Computed values

With HLE16, we obtain for trigonal CdHg<sub>7</sub>S<sub>5</sub>Se<sub>3</sub> (No. 156) a mean electron effective mass of 0.06 electron masses.

With r²SCAN, we obtain for monoclinic PdAg<sub>4</sub>Sn (No. 12) an interband ε2 (3 eV) of 8.2 and an interband ε2 (5 eV) of 4.8.

Calculations on Fe2RhCl8 (Cm) with r2SCAN+U+rVV10 yield an electron mass (along c) of 13 m_e.

Calculations on monoclinic NpB<sub>2</sub>O<sub>6</sub> (No. 5) with r2SCAN+rVV10 shifted to the HSE06 gap yield a refractive index at 589 nm (at 50° from c) of 1.72, a refractive index at 589 nm (along b) of 1.78 and a refractive index at 589 nm (at 32° from a) of 1.83.

Calculations on a (1 0 -1)-oriented surface of monoclinic MoMnAs<sub>2</sub> (No. 11) with r²SCAN yield a surface energy of 1.17 J/m².

With HSE, we obtain for a substitutional lanthanum impurity at the barium site in tetragonal BaYIn<sub>2</sub> (No. 123) (site fraction 1/8) a substitution energy of 0.01 eV.

Calculations on trigonal YScInN<sub>3</sub> (No. 156) ((10-10) plane strained biaxially by -1.5%) with GGA-PBEsol (remark: without LO-TO splitting) yield a highest zone-center phonon frequency of 601 cm⁻¹.

With r2SCAN+rVV10, we obtain for tetragonal MgZrIn<sub>2</sub> (No. 139) a formation energy of -0.29 eV per atom.

Calculations on orthorhombic barium cuprate (BaCuO<sub>2</sub>) (No. 63) with r2SCAN+U+rVV10 yield a formation energy of -1.92 eV per atom.

Calculations on a (100) slab of ordered In0.5Ga0.5AlO3 (C2/c, No. 15) (8.0 Å slab) with rMS-RPBEl (remark: doubtful: it includes the strain energy of another functional's geometry) yield a surface energy of 0.17 J/m².

With r²SCAN, we obtain for DyVB4 (Pbam) (remark: metallic, and in good metals electrons carry most of the heat) a bulk over shear modulus of 1.06, a longitudinal sound speed of 8.31 km/s, a transverse sound speed of 5.37 km/s, a mean sound speed of 5.90 km/s, a Debye temperature of 816 K and a minimum lattice thermal conductivity of 2.3 W/(m K).

With r²SCAN, we obtain for tetragonal thorium diarsenide (ThAs<sub>2</sub>) (No. 129) an absorption of a small sphere in water (400 to 700 nm) of 14 μm²/μm³ and an absorption of a small sphere in water (700 to 1350 nm) of 7.8 μm²/μm³.

Calculations on rhombohedral CuNiFe<sub>2</sub>Cr<sub>8</sub>S<sub>16</sub> (No. 160) with r²SCAN yield a site moments (Cu) of -0.11 μB and a site moments (Ni) of -1.10 μB.

Calculations on rhombohedral Y<sub>2</sub>ZnTiO<sub>6</sub> (No. 146) with r2SCAN shifted to the HSE06 gap yield a refractive index at 589 nm (across c) of 2.12 and a refractive index at 589 nm (along c) of 2.05.

With r2SCAN + SOC, we obtain for electrons in Yb4Mg3H14 (P-62m) (remark: The undoped crystal's own electrons and holes change the coefficient by 10 μV/K or more up to 10¹⁸ per cm³ at 300 K, up to 10²⁰ at 600 K and up to 10²⁰ at 900 K, and the second set's often at heavier doping and lower temperature too. Those values hang on the gap, and on giving electrons and holes the same relaxation time. r2SCAN usually makes a gap too narrow. HSE06 gives these bands a gap of 1.83 eV) a highest power factor over relaxation time (300 K) of 18 ×10¹⁰ W/(m K² s), a highest power factor over relaxation time (600 K) of 39 ×10¹⁰ W/(m K² s) and a highest power factor over relaxation time (900 K) of 54 ×10¹⁰ W/(m K² s).

With r²SCAN, we obtain for an oxygen interstitial defect in monoclinic Ni<sub>5</sub>Ge<sub>3</sub> (No. 15) a binding energy of one added O atom of 0.34 eV, a volume that one added O atom takes up of 9.1 Å³ and a change of the cell's net moment with one O atom added of 0.00 μB.

With HSE06+BSE, we obtain for PtTe2O8 (C2/m) an energy of the lowest bright exciton of 2.653 eV.

Calculations on tetragonal Ce<sub>3</sub>SiN<sub>5</sub> (No. 140) with r²SCAN yield a volume of 13.3 Å³ per atom.

Calculations on hexagonal HfScB<sub>4</sub> (No. 191) with HSE (remark: without LO-TO splitting) yield a highest zone-center phonon frequency of 848 cm⁻¹.

With r2SCAN+rVV10, we obtain for monoclinic Bi<sub>4</sub>MnSe<sub>7</sub> (No. 8) a mean electron effective mass of 0.23 electron masses.

Calculations on a (1 1 1)-oriented surface of cubic Fe<sub>2</sub>HfGe (No. 225) (spin-restricted) with r2SCAN+rVV10 (remark: may be polar) yield a surface energy of 3.65 J/m².

With r2SCAN with HSE06 band edges, we obtain for an oxygen vacancy defect in orthorhombic magnesium selenate (MgSeO<sub>4</sub>) (No. 63) (8f position, fractional coordinates 0, 0.24, 0.04, with the compound's decomposition products as reservoirs) (remark: further charges may be stable) a formation energy with Fermi level at valence band top (charge +1) of -0.46 eV and a formation energy with Fermi level at valence band top (charge 0) of 0.47 eV.

With r2SCAN + SOC, we obtain for Cs4CuAuAs2 (C2/m) a valence spin splitting of 0.00 meV, a valence spin splitting coefficient α of 0.00 eV Å, a conduction spin splitting of 0.00 meV and a conduction spin splitting coefficient α of 0.00 eV Å.

Calculations on a (01-14)-oriented surface of trigonal BeGe<sub>4</sub>Te<sub>5</sub> (No. 156) with r2SCAN+rVV10 yield a surface energy of 0.41 J/m².